Computed values

We ran PBE+U on YFe2O4 [C2] and found that its magnetic moment per formula unit is 0.00 μB.
We ran DFT-r2SCAN on TaAuBe [Cmcm] and found that its net moment is 0.00 μB/formula unit.
When TiCrC₂ [R3̄m] is calculated with DFT-r2SCAN (remark: the magnetic order is undecided), the total spin moment is 1.78 μB per formula unit.
We ran DFT-r2SCAN on Li7Hf14N18 [C2/m] and found that its total magnetic moment is 0.00 μB/formula unit.
We ran DFT-r2SCAN on sodium aurate [C2/c] and found that its net magnetic moment is 0.00 μB/formula unit.
When Mn2Co8Ir10B [R3m] is calculated with DFT-r2SCAN, the total spin moment is 0.00 μB/formula unit.
We ran r2SCAN+rVV10 on La₂AlWN₅ [Ima2] and found that its M_tot is 0.00 μB per formula unit.
We ran r2SCAN+U on Sr₃CoO₅ [I4/mcm] and found that its net moment m per formula unit is 0.00 Bohr magnetons.
When Ba2BiH2 [I4/mmm] is calculated with r2SCAN+rVV10, the total spin moment is 0.00 μB per formula unit.
When KMgP [P4/nmm] is calculated with r2SCAN+rVV10, the magnetic moment is 0.00 μB per formula unit.
When CaHfGe2 [Pmmn] is calculated with DFT-r2SCAN, the magnetic moment per formula unit is 0.00 μB.
When SrCu [P6₃/mmc] is calculated with optB86b-vdW, the total spin moment is 0.00 μB per formula unit.
When MgCd₂Tl [I4/mmm] is calculated with DFT-r2SCAN, the total spin moment is 0.00 μB per formula unit.
We ran DFT-r2SCAN on ZrTi₅N₆ [C2/m] and found that its M_tot is 0.00 μB per formula unit.
We ran DFT-r2SCAN on KMo₅SeS₉ [P1̄] and found that its total magnetic moment is 0.00 μB/formula unit.
We ran HISS on MnPt3Ni12 [P4/mmm] (remark: another spin order may be lower) and found that its magnetic moment is 15.12 μB/formula unit.
When CoGeO3 [R32] is calculated with r2SCAN+rVV10 (remark: another spin order may be lower), the net moment is 3.0 μB/formula unit.
We ran r2SCAN+rVV10 on CuZnGaS₃ [I4̄2d] and found that its magnetic moment is 0.00 μB per formula unit.
We ran DFT-r2SCAN on Y₇Ge [Cmcm] and found that its M_tot is 0.00 μB per formula unit.
We ran r2SCAN+rVV10 on Sr₅Sn₂Bi₂ [Cmce] and found that its net magnetic moment is 0.00 μB per formula unit.
We ran r2SCAN+rVV10 on KTb2AgSe4 [Cmcm] (remark: 4f moments left out) and found that its total magnetic moment is 0.00 μB/formula unit.
When Mn2GaSbO6 [R3] is calculated with r2SCAN+U, the total magnetic moment is 0.00 μB per formula unit.
We ran DFT-r2SCAN on YIrS₃ [Pnma] and found that its total magnetic moment is 0.00 μB per formula unit.
When Rb₂CuV₂O₄(PO₄)₂ [P2₁/c] is calculated with r2SCAN+U, the total magnetic moment is 1.00 μB/formula unit.
When CsPbAs [Pmn2₁] is calculated with r2SCAN+rVV10, the magnetic moment per formula unit is 0.00 μB.
When FeCuO [P4/nmm] is calculated with DFT-HSE06 (remark: not the ground state), the magnetic moment per formula unit is 4.08 μB.
When SrYPt2As2 [P63/mmc] is calculated with DFT-r2SCAN, the net moment per formula unit is 0.00 μB.
When cubic rubidium calcium trifluoride is calculated with DFT-r2SCAN, the magnetic moment is 0.00 μB/formula unit.
When Ruddlesden-Popper Sr₂FeO₄ is calculated with DFT-r2SCAN (remark: the magnetic order is undecided), the net magnetic moment is 3.77 μB/formula unit.
When Mn₂B₂Sn [Cmmm] is calculated with mBEEF (remark: another spin order may be lower), the magnetic moment per formula unit is 4.22 μB.
When Ba₄AgIn₃ [P4/mmm] is calculated with DFT-r2SCAN, the total spin moment is 0.00 μB per formula unit.
We ran DFT-r2SCAN on LaNi₄Cu [P6̄m2] and found that its M_tot is 0.96 μB per formula unit.